Computed values

Formula  Symmetry  Theory  Remark  Result
Ca2TlIO6  R3  HSE06  -  cell volume V (hexagonal axes, Z = 3) 467.2 Å³
MnFeZn4  Immm  r²SCAN  -  cell volume V (Z = 2) 163.4 Å³
Rb2TeSe3  #198  r²SCAN+rVV10  -  cell volume V (24 atoms) 838.6 Å³
Tl2Ga2SbBi3  #6  optB88-vdW  doubtful: it relaxed to a cell whose proportions differ from the given one's by over 8%  cell volume V 254.7 Å³; number of atoms in the cell 8
Hf4CdSnC2  P-6m2  LDA  doubtful  cell volume V (8 atoms) 133.2 Å³
MgSnZnO3  P4mm  rev-vdW-DF2  -  cell volume V (12 atoms) 196.1 Å³
Ta8Ir8Sr3Ba12KO48  #216  PBEsol  -  cell volume V (Z = 4) 4134 Å³; volume per atom 12.92 Å³
AlCo4Gd  #191  PBE+U  -  cell volume V (Z = 3) 259.0 Å³